Calculated properties

tetragonal Hf$_{6}$ZnIn (P4/mmm, no. 123) / r²SCAN / average Hf Bader charge 0.41 e / average Zn Bader charge -1.17 e / average In Bader charge -1.31 e
hexagonal CaGaSi (P6$_{3}$/mmc, no. 194) / r²SCAN / average Ca Bader charge 1.37 e / average Ga Bader charge -0.48 e / average Si Bader charge -0.89 e
hexagonal Fe(BF$_{4}$)$_{3}$ (P6$_{3}$/m, no. 176) / r²SCAN+U+rVV10 / average Fe Bader charge 2.23 e / average B Bader charge 2.52 e / average F Bader charge -0.82 e
Se2Br2 (P21/c) / r²SCAN+rVV10 / average Se Bader charge 0.24 e / average Br Bader charge -0.24 e
RhPt8 (I4/mmm) / r²SCAN / average Rh Bader charge 0.34 e / average Pt Bader charge -0.04 e
monoclinic BaAgZnF$_{6}$ (C2, no. 5) / r²SCAN / average Ag Bader charge 1.25 e / average Ba Bader charge 1.76 e / average Zn Bader charge 1.51 e / average F Bader charge -0.76 e
Ba6Rh2As (C2/m) / r²SCAN+rVV10 / average Ba Bader charge 0.99 e / average Rh Bader charge -2.01 e / average As Bader charge -1.92 e
tetragonal CuMnOSe (P4/nmm, no. 129) / r²SCAN / average Cu Bader charge 1.13 e / average Mn Bader charge 1.18 e / average O Bader charge -1.15 e / average Se Bader charge -1.16 e